First-principles data

formula, space group, functional, electronic density of states near the Fermi level (within about 0.2 eV) [states/eV per atom]
CaCuOS, No. 186, r2SCAN, 0.740